First-principles data

Al2TlKO4 (space group P2_1) was studied in r²SCAN, where its mass per unit volume equals 5.13 g/cm³, its energy above the lowest-energy combination of other phases equals -4 meV atom⁻¹ and its cohesive energy of the solid equals 5.26 eV per atom.

ZnPbS2 (space group P-4m2) was studied in GW (G0W0 from PBEsol), where its theoretical Eg equals 1.24 eV.

Within MACE-MPA-0+D3(BJ) (machine-learned potential), the (001) surface of LiMgN (space group Pnma) (5.0 Å film) is found to have a surface energy σ of 2.22 J/m².

Within HSE, α-dilithium oxide is found to have a theoretical direct gap Eg^dir of 7.16 eV.

Sn6NiMn2 (space group I4/m) was studied in r²SCAN, where its largest site-resolved magnetic moment equals 3.61 Bohr magnetons, its μ_0M_s equals 0.00 T, its spin polarization ratio at the Fermi energy (absolute value) equals 0.0 % and its E(lowest non-FM order) − E(FM) equals -50 meV per magnetic atom.

ThAsSe (space group P4/nmm) was studied in r²SCAN, where its mass per unit volume equals 8.74 g/cm³, its energy above the lowest-energy combination of other phases equals 9 meV atom⁻¹, its cohesive energy of the solid equals 5.42 eV per atom and its DOS at the Fermi level equals 0.32 per eV per atom.

barium difluoride (space group Fm-3m) (on the lattice of PbF2) was studied in GGA-PBEsol, where its hole effective mass (harmonic mean over directions) equals 2.822 m_0.

Within r²SCAN, TiMoC (space group I41md) is found to have a wavenumber of the lowest-lying optical phonon at the Brillouin zone centre (negative if imaginary) of 174.8 cm^-1.